| formula | space group | method | result |
|---|---|---|---|
| CuAlI₄ | I4̄, #82 | PBEsol | cell volume V 427.0 Å³; number of formula units Z 2 |
| Sc3Se3S | P-1 | r2SCAN+rVV10 | unit-cell volume (Z = 2) 306.9 Å³; volume per atom 21.92 Å³ |
| B₆Sb | R3̄m, #166 | PET-OMAD-S (machine-learned potential) | conventional cell volume (hexagonal axes, Z = 6) 428.0 Å³ |
| MgRu₂Sn₂ | P4/mbm, #127 | MACE-MPA-0 (machine-learned potential) | unit cell volume (10 atoms) 180.1 Å³ |
| Sn₂TaSe₄Te₂ | C2/m, #12 | r2SCAN+D3(BJ) | conventional cell volume (Z = 2) 497.8 Å³ |
| FePtNi2 | R-3m | EAM (force field) | unit-cell volume (hexagonal axes, 12 atoms) 143.4 Å³ |
| NaPbBi | Cmc2₁, #36 | r2SCAN+rVV10 | unit cell volume (Z = 4) 379.7 Å³ |
| BeAg₂SnTe₄ | Ama2, #40 | PET-MAD-S 1.6 (machine-learned potential) | unit cell volume 984.0 Å³; number of atoms in the cell 32 |
| FePd₅Zn₂ | Pbam, #55 | r2SCAN | unit-cell volume (Z = 2) 228.6 Å³ |
| BeZn₃STe₃ | R3m, #160 | r2SCAN | volume of the unit cell (hexagonal axes) 591.3 Å³; number of atoms in the cell 24 |
| tetragonal diiron boride | I4/mcm, #140 | rVV10 | unit cell volume (Z = 4) 108.5 Å³ |
| W2TeO9 | Cmmm | PBEsol | unit cell volume (24 atoms) 357.0 Å³; volume per atom 14.87 Å³ |